{"formula": "tetragonal Rh3Ni", "sg": "P4/mmm, No. 123", "xc": "DFT-r2SCAN", "imaginary part of the dielectric constant due to interband transitions at 0.5 eV": 233, "imaginary part of the dielectric constant due to interband transitions at 0.75 eV": 123, "imaginary part of the dielectric constant due to interband transitions at 1 eV": 75, "imaginary part of the dielectric constant due to interband transitions at 1.25 eV": 56, "imaginary part of the dielectric constant due to interband transitions at 1.5 eV": 44, "imaginary part of the dielectric constant due to interband transitions at 2 eV": 29}
{"formula": "BaAg10In2", "sg": "Fmmm", "xc": "DFT-r2SCAN", "imaginary part of the dielectric constant due to interband transitions at 3 eV": 3.9, "imaginary part of the dielectric constant due to interband transitions at 5 eV": 4.5}
{"formula": "Sc4Pd3Ge", "sg": "R-3m", "xc": "DFT-r2SCAN", "imaginary part of the dielectric constant due to interband transitions at 3 eV": 7.7, "imaginary part of the dielectric constant due to interband transitions at 5 eV": 14}
{"formula": "monoclinic Ga2BaAs", "sg": "Cm, No. 8", "xc": "r2SCAN+rVV10", "imaginary part of the dielectric constant due to interband transitions at 3 eV": 18, "imaginary part of the dielectric constant due to interband transitions at 5 eV": 8.2}
{"formula": "tetragonal ordered Ba0.5Sr0.5Zn", "sg": "P4/mmm, No. 123", "xc": "DFT-r2SCAN", "imaginary part of the dielectric constant due to interband transitions at 0.5 eV": 54, "imaginary part of the dielectric constant due to interband transitions at 0.75 eV": 38, "imaginary part of the dielectric constant due to interband transitions at 1 eV": 29, "imaginary part of the dielectric constant due to interband transitions at 1.25 eV": 18, "imaginary part of the dielectric constant due to interband transitions at 1.5 eV": 14, "imaginary part of the dielectric constant due to interband transitions at 2 eV": 11}
{"formula": "Y4Mg3Al", "sg": "R-3m", "xc": "DFT-r2SCAN", "imaginary part of the dielectric constant due to interband transitions at 3 eV": 12, "imaginary part of the dielectric constant due to interband transitions at 5 eV": 5.2}
{"formula": "orthorhombic Zn3Sc", "sg": "Pnma, No. 62", "xc": "DFT-r2SCAN", "imaginary part of the dielectric constant due to interband transitions at 3 eV": 11, "imaginary part of the dielectric constant due to interband transitions at 5 eV": 10}
{"formula": "orthorhombic Pt2Ru", "sg": "Immm, No. 71", "xc": "DFT-r2SCAN", "imaginary part of the dielectric constant due to interband transitions at 3 eV": 15, "imaginary part of the dielectric constant due to interband transitions at 5 eV": 5.0}
{"formula": "monoclinic Pd8PTe2", "sg": "C2/m, No. 12", "xc": "DFT-r2SCAN", "imaginary part of the dielectric constant due to interband transitions at 0.5 eV": 80, "imaginary part of the dielectric constant due to interband transitions at 0.75 eV": 47, "imaginary part of the dielectric constant due to interband transitions at 1 eV": 30, "imaginary part of the dielectric constant due to interband transitions at 1.25 eV": 25, "imaginary part of the dielectric constant due to interband transitions at 1.5 eV": 20, "imaginary part of the dielectric constant due to interband transitions at 2 eV": 14}
{"formula": "hexagonal In5Ba5Si", "sg": "P-6m2, No. 187", "xc": "DFT-r2SCAN", "imaginary part of the dielectric constant due to interband transitions at 0.5 eV": 21, "imaginary part of the dielectric constant due to interband transitions at 0.75 eV": 23, "imaginary part of the dielectric constant due to interband transitions at 1 eV": 25, "imaginary part of the dielectric constant due to interband transitions at 1.25 eV": 29, "imaginary part of the dielectric constant due to interband transitions at 1.5 eV": 22, "imaginary part of the dielectric constant due to interband transitions at 2 eV": 20}
{"formula": "tetragonal Cu2Ni4Sc", "sg": "I4/mmm, No. 139", "xc": "DFT-r2SCAN", "imaginary part of the dielectric constant due to interband transitions at 3 eV": 14, "imaginary part of the dielectric constant due to interband transitions at 5 eV": 7.4}
{"formula": "SrCuGe", "sg": "Imm2", "xc": "DFT-r2SCAN", "imaginary part of the dielectric constant due to interband transitions at 0.5 eV": 17, "imaginary part of the dielectric constant due to interband transitions at 0.75 eV": 15, "imaginary part of the dielectric constant due to interband transitions at 1 eV": 8.7, "imaginary part of the dielectric constant due to interband transitions at 1.25 eV": 12, "imaginary part of the dielectric constant due to interband transitions at 1.5 eV": 13, "imaginary part of the dielectric constant due to interband transitions at 2 eV": 16}
{"formula": "hexagonal Zr2Sc3Sb3", "sg": "P63/mcm, No. 193", "xc": "DFT-r2SCAN", "imaginary part of the dielectric constant due to interband transitions at 0.5 eV": 39, "imaginary part of the dielectric constant due to interband transitions at 0.75 eV": 29, "imaginary part of the dielectric constant due to interband transitions at 1 eV": 33, "imaginary part of the dielectric constant due to interband transitions at 1.25 eV": 27, "imaginary part of the dielectric constant due to interband transitions at 1.5 eV": 16, "imaginary part of the dielectric constant due to interband transitions at 2 eV": 13}
{"formula": "tetragonal AgTiZr2", "sg": "P4/mmm, No. 123", "xc": "DFT-r2SCAN", "imaginary part of the dielectric constant due to interband transitions at 3 eV": 16, "imaginary part of the dielectric constant due to interband transitions at 5 eV": 7.1}
{"formula": "rhombohedral Zn2Hf3Sc2", "sg": "R3m, No. 160", "xc": "DFT-r2SCAN", "imaginary part of the dielectric constant due to interband transitions at 3 eV": 15, "imaginary part of the dielectric constant due to interband transitions at 5 eV": 7.1}
{"formula": "tetragonal SnCuBaP", "sg": "P4/nmm, No. 129", "xc": "r2SCAN+rVV10", "imaginary part of the dielectric constant due to interband transitions at 0.5 eV": 25, "imaginary part of the dielectric constant due to interband transitions at 0.75 eV": 6.8, "imaginary part of the dielectric constant due to interband transitions at 1 eV": 4.3, "imaginary part of the dielectric constant due to interband transitions at 1.25 eV": 4.0, "imaginary part of the dielectric constant due to interband transitions at 1.5 eV": 11, "imaginary part of the dielectric constant due to interband transitions at 2 eV": 3.9}